DFT results

Task: estimate the HSE06 hybrid DFT result for LaNiSb (I41md).
Answer: computed band gap E_g 0.00 eV

Q: What does mTASK give for YSc2Pd3 (P4/mmm) (at 5 GPa)?
A: The computed band gap E_g is 0.00 eV.

Task: estimate the DFT (PBEsol) result for LaNiAl (C2/m, #12) ([010], [100] shear strain component = +2.25%).
Answer: computed band gap E_g 0.00 eV
In experiments on unstrained LaNiAl (phase not stated), the band gap is 0 eV (a metal, no gap).

Task: estimate the HSE06 hybrid DFT result for Sc6P2Te3S (C2/m, #12).
Answer: computed band gap E_g 0.00 eV

Q: What does r2SCAN meta-GGA give for MnPt7Si2 (I4/mmm)?
A: The computed band gap E_g is 0.00 eV.

Task: estimate the HSE06 hybrid DFT result for Zn3SbI3 (Pm, #6).
Answer: computed band gap E_g 1.90 eV

Q: What does GW (G₀W₀@PBE) give for CsKTi2O12I2 (C2, #5)?
A: The computed band gap E_g is 4.35 eV.

Q: What does HSE06 hybrid DFT give for MnCu2Zn (P4/mmm, #123) (-0.5% (001) biaxial strain)?
A: The computed band gap E_g is 0.00 eV.

Q: What does r2SCAN+rVV10 give for Li2Si2O5·10H2O (C2, #5)?
A: The computed band gap E_g is 5.67 eV.

Q: What does M06-SX give for Ac2SeTeF2 (P-3m1)?
A: The computed band gap E_g is 2.45 eV.

Task: estimate the HSE06 hybrid DFT result for chopinite Mg3(PO4)2 (P21/c).
Answer: computed band gap E_g 7.05 eV

Q: What does HSE06 hybrid DFT give for CoRhTeO6 (P-31c, #163)?
A: The computed band gap E_g is 0.40 eV.

Q: What does r2SCAN meta-GGA give for CsCuH2F8 (C2/m)?
A: The computed band gap E_g is 1.13 eV.

Q: What does HSE06 hybrid DFT give for Na6ZnGe2 (C2/m)?
A: The computed band gap E_g is 0.00 eV.

Task: estimate the r2SCAN meta-GGA result for GeBi2STe3 (R3m, #160).
Answer: computed band gap E_g 0.31 eV

Task: estimate the r2SCAN meta-GGA result for BiCu2O2(AsO4) (Pnma, #62).
Answer: computed band gap E_g 1.29 eV

Task: estimate the r2SCAN+D3(BJ)+SOC result for YScGa (P4/nmm, #129).
Answer: computed band gap E_g 0.00 eV

Task: estimate the DFT (PBEsol) result for MgScZnNi (F-43m, #216).
Answer: computed band gap E_g 0.00 eV

Task: estimate the HSE06 hybrid DFT result for KH3Cl4 (R-3c).
Answer: computed band gap E_g 7.07 eV

Task: estimate the r2SCAN meta-GGA result for La6Al2CO (Fm-3m, #225).
Answer: computed band gap E_g 0.00 eV

Q: What does HSE06 hybrid DFT give for Dy3NTe3 (P21/c) (remark: 4f levels left out)?
A: The computed band gap E_g is 1.72 eV.

Q: What does HSE06 hybrid DFT give for Sr2GaAlS5 (Cmc21, #36)?
A: The computed band gap E_g is 3.10 eV.

Q: What does HSE06 hybrid DFT give for KMgVBr6 (C2/c, #15)?
A: The computed band gap E_g is 2.64 eV.

Q: What does GW (G₀W₀@r2SCAN) give for Cs2AgGaCl6 (Fm-3m, #225)?
A: The computed band gap E_g is 2.99 eV.

Q: What does r2SCAN+U give for BaNiAtO6 (C2, #5)?
A: The computed band gap E_g is 0.92 eV.

Task: estimate the HSE06 hybrid DFT result for NbCoPb (F-43m, #216).
Answer: computed band gap E_g 1.31 eV

Task: estimate the vdW-DF-C09 result for the (100) surface of CoPt2Cu (I4/mmm) (5.7 Å film).
Answer: computed band gap E_g 0.00 eV

Task: estimate the r2SCAN+rVV10 result for CsK4AgP2 (P63/mmc, #194).
Answer: computed band gap E_g 0.87 eV

Q: What does HSE06+D3 give for cadmium telluromolybdate (P-421m, #113) (remark: D3 may have made this false)?
A: The computed band gap E_g is 4.40 eV.
When it is measured, the band gap is 3.59 eV (tetragonal).

Q: What does HSE06 hybrid DFT give for Gd2HfO5 (Cmcm, #63)?
A: The computed band gap E_g is 5.43 eV.

Q: What does HSE06 hybrid DFT give for CsNa2TaO4 (I-42m, #121)?
A: The computed band gap E_g is 5.31 eV.

Task: estimate the HSE06 hybrid DFT result for PmHoO2Te (P21/m, #11) (remark: 4f levels left out).
Answer: computed band gap E_g 2.47 eV